First-principles data

## Al7GaO12 (space group R-3), at 600 K
DFT-r2SCAN results
frequency below which phonons contribute 50% of κL: 101 cm-1
frequency below which phonons contribute 90% of κL: 393 cm-1

## laitakarite (Bi4Se3), at 300 K
r2SCAN+rVV10 results
frequency below which phonons contribute 50% of κL: 30 cm-1
frequency below which phonons contribute 90% of κL: 71 cm-1

## CrInSbO6 (space group P4_2nm), at 300 K
r2SCAN+U results
frequency below which phonons contribute 50% of κL: 79 cm-1
frequency below which phonons contribute 90% of κL: 181 cm-1

## CsYbSe2 (space group P63/mmc), at 300 K
r2SCAN+rVV10 results
frequency below which phonons contribute 50% of κL: 42 cm-1
frequency below which phonons contribute 90% of κL: 74 cm-1

## Sc2Se3 (space group Fddd), at 300 K
DFT-r2SCAN results
frequency below which phonons contribute 50% of κL: 45 cm-1
frequency below which phonons contribute 90% of κL: 107 cm-1

## ZrCuKS3 (space group Cmcm), at 300 K
DFT-r2SCAN results
frequency below which phonons contribute 50% of κL: 61 cm-1
frequency below which phonons contribute 90% of κL: 158 cm-1

## Ta2NiTe2O10 (space group P-1), at 300 K
r2SCAN+U results
frequency below which phonons contribute 50% of κL: 54 cm-1
frequency below which phonons contribute 90% of κL: 254 cm-1

## Ca2V2O7 (space group P-1), at 600 K
DFT-r2SCAN results
frequency below which phonons contribute 50% of κL: 66 cm-1
frequency below which phonons contribute 90% of κL: 415 cm-1

## RuCoSr3O6 (space group C2/c), at 600 K
r2SCAN+U results
frequency below which phonons contribute 50% of κL: 58 cm-1
frequency below which phonons contribute 90% of κL: 179 cm-1

## Fe2SeS (space group P4mm), at 600 K
r2SCAN+rVV10 results
frequency below which phonons contribute 50% of κL: 45 cm-1
frequency below which phonons contribute 90% of κL: 127 cm-1

## Sr2MgB2O6 (space group C2/m), at 600 K
DFT-r2SCAN results
frequency below which phonons contribute 50% of κL: 76 cm-1
frequency below which phonons contribute 90% of κL: 302 cm-1

## Gd5O4(SeO3)2Br3 (space group C2/m), at 300 K
DFT-r2SCAN results
frequency below which phonons contribute 50% of κL: 47 cm-1
frequency below which phonons contribute 90% of κL: 432 cm-1

## Cd2CaAs2 (space group P-3m1), at 300 K
DFT-r2SCAN results
frequency below which phonons contribute 50% of κL: 37 cm-1
frequency below which phonons contribute 90% of κL: 82 cm-1

## Mn-cordierite (Al4Mn2Si5O18), at 300 K
r2SCAN+U results
frequency below which phonons contribute 50% of κL: 58 cm-1
frequency below which phonons contribute 90% of κL: 204 cm-1

## SbO2F (space group C2/c), at 300 K
DFT-r2SCAN results
frequency below which phonons contribute 50% of κL: 79 cm-1
frequency below which phonons contribute 90% of κL: 156 cm-1